r2SCAN+rVV10 predicts that rhombohedral LaIBrF [R3m] has an absolute value of the nuclear quadrupole coupling constant of iodine of 118 MHz, a highest-frequency I NQR line of 35.4 MHz, an electric field gradient V$_{zz}$ at Br of 2.35 ×10²¹ V/m², a η of the EFG at Br of 0.00, an absolute value of the nuclear quadrupole coupling constant of bromine of 17.5 MHz and a highest-frequency Br NQR line of 8.77 MHz. SevenNet-0 (machine-learned potential) gives orthorhombic Ti-Pb compound Ti$_{3}$Pb [Cmcm] (remark: doubtful) a frequency of the lowest Γ-point optical mode (negative values denote imaginary frequencies) of 60.44 cm^-1.